Simulation summary

[r2SCAN+rVV10 with independent particles and HSE06's gap, where absorption reaches 1 per μm] Mo16S31 [R3m], gap: HSE06, wavelength: 589, thickness: 500 (remark: by direct transitions alone, 0.10 eV above the indirect gap): photon energy at α = 1 × 10⁴ cm⁻¹ = 1.15 eV
[r2SCAN with independent particles and HSE06's gap, where absorption reaches 1 per μm] gallium(III) telluride [Cc] (remark: by direct transitions alone, 0.41 eV above the indirect gap): photon energy at α = 1 × 10⁴ cm⁻¹ = 1.77 eV